Simulation summary

FeZnSn$_{2}$O$_{6}$ (R3); SevenNet-l3i5 (machine-learned potential); bulk modulus 129 GPa
Sr$_{3}$CaN$_{2}$F$_{2}$ (R$\bar{3}$m); PBEsol; bulk modulus 64 GPa
TlTmS$_{2}$ (R$\bar{3}$m); r²SCAN+rVV10; bulk modulus 55 GPa
matlockite-type strontium chloride fluoride; r²SCAN+rVV10; bulk modulus 58 GPa; vs experiment: bulk modulus 61 GPa
GeRuSe (Pmn2$_{1}$); r²SCAN; bulk modulus 138 GPa
Sc$_{4}$P$_{3}$ (R$\bar{3}$m); r²SCAN; bulk modulus 76 GPa
RuFe$_{2}$Al$_{3}$ (P4/mmm); SevenNet-l3i5 (machine-learned potential); bulk modulus 186 GPa
HgGa$_{2}$Si$_{2}$Se$_{2}$ (R$\bar{3}$m); r²SCAN+rVV10; bulk modulus 33 GPa
K$_{2}$AuAsS$_{4}$ (P2$_{1}$/m); r²SCAN+rVV10; bulk modulus 21 GPa
BaGd$_{2}$PdO$_{5}$ (P4/mbm); r²SCAN; bulk modulus 141 GPa
M-YTaO4 (C2/c); r²SCAN; bulk modulus 163 GPa
ZrNbV$_{4}$ (F$\bar{4}$3m); PET-OMat-S (machine-learned potential); bulk modulus 141 GPa